{"formula": "Tl2Ag2HfSe4", "sg": "C222", "xc": "r2SCAN+rVV10", "volume of the conventional unit cell [Å³]": 501.3, "number of atoms in the cell": 18, "volume per atom [Å³]": 27.85}
{"formula": "RaFe2Bi2", "sg": "I4/mmm", "xc": "PBEsol", "volume of the conventional unit cell [Å³]": 253.7, "number of atoms in the cell": 10}
{"formula": "K2HfSe3", "sg": "Cmcm", "xc": "r2SCAN+rVV10", "volume of the conventional unit cell [Å³]": 753.4, "number of formula units Z": 4}
{"formula": "GaInS2", "sg": "R-3m", "xc": "SCAN+rVV10", "volume of the conventional unit cell (hexagonal axes) [Å³]": 247.9, "number of formula units Z": 3}
{"formula": "C6H6CuN2O4", "sg": "C2/c", "xc": "r2SCAN+rVV10", "volume of the conventional unit cell [Å³]": 734.2, "number of formula units Z": 4}
{"formula": "silver tetrafluoroaurate (AgAuF4)", "sg": "I4/mcm", "xc": "r2SCAN", "volume of the conventional unit cell (Z = 4) [Å³]": 353.0}
{"formula": "Fe3PdB2", "sg": "Fmm2", "xc": "HISS", "volume of the conventional unit cell [Å³]": 243.4, "number of formula units Z": 4}
{"formula": "thallium(I) orthovanadate (Tl3VO4)", "sg": "Imm2", "xc": "PBEsol", "volume of the conventional unit cell [Å³]": 306.1, "number of atoms in the cell": 16}
{"formula": "ZrNbTi2O8", "sg": "C222", "xc": "PBE", "volume of the conventional unit cell (Z = 2) [Å³]": 308.9}
{"formula": "ZrWO4", "sg": "Pc", "xc": "HSE06", "volume of the conventional unit cell [Å³]": 131.7, "number of atoms in the cell": 12, "volume per atom [Å³]": 10.98}
{"formula": "Ti8C3P2N3", "sg": "P-3m1", "xc": "r2SCAN", "volume of the conventional unit cell (16 atoms) [Å³]": 176.5, "volume per atom [Å³]": 11.03}
{"formula": "α-As2Te3", "sg": "C2/m", "xc": "PBE", "volume of the conventional unit cell [Å³]": 617.0, "number of formula units Z": 4}